First-principles data

formula & space group & functional & result \\
\hline
Na2Sb2SeS3 & R-3m & PET-OMAD-S (machine-learned potential) & unit cell volume (hexagonal axes) 1112 Å³; number of formula units Z 6; volume per atom 23.16 Å³ \\
NiAs-type TiTe & P6$_3$/mmc, #194 & PBEsol & unit cell volume 81.62 Å³; number of formula units Z 2; volume per atom 20.41 Å³ \\
PaIrSn & F-43m, #216 & r²SCAN & unit cell volume 286.8 Å³; number of formula units Z 4 \\
BaFeNiAl$_9$ & P-6m2, #187 & PBEsol & unit cell volume (Z = 1) 212.5 Å³ \\
ScHf$_5$N$_5$ & C2/m, #12 & r²SCAN & unit cell volume 275.7 Å³; number of atoms in the cell 22 \\
Zr$_2$FeBiTe$_2$ & P-4m2, #115 & PBEsol & unit cell volume (Z = 1) 133.0 Å³ \\
RuNiP & F-43m & BEEF-vdW & unit cell volume 157.4 Å³; number of atoms in the cell 12 \\
Hf$_3$SnO$_8$ & C2/m, #12 & PBEsol & unit cell volume (24 atoms) 295.9 Å³ \\
Pb$_5$SSe$_2$Te$_2$ & Imm2, #44 & r²SCAN & unit cell volume (20 atoms) 621.9 Å³ \\
MoAl$_5$ & P6$_3$22, #182 & PBE & unit cell volume 185.7 Å³; number of atoms in the cell 12 \\
Li$_2$IrIn & F-43m, #216 & PBEsol & unit cell volume 242.8 Å³; number of formula units Z 4; volume per atom 15.18 Å³ \\
reidite-type HfSiO$_4$ & - & PBEsol & unit cell volume 231.0 Å³; number of atoms in the cell 24 \\
Cd$_6$Si$_2$As$_5$I$_5$ & C2, #5 & r²SCAN+rVV10 & unit cell volume 1084 Å³; number of atoms in the cell 36 \\
FeSbO$_4$ & P2$_1$/c, #14 & r²SCAN+U & unit cell volume (Z = 2) 133.6 Å³ \\
ScPdNiIn & F-43m, #216 & PBEsol & unit cell volume (16 atoms) 256.0 Å³ \\
PdHgIn$_4$ & P4/mmm, #123 & PBEsol & unit cell volume (Z = 1) 142.9 Å³ \\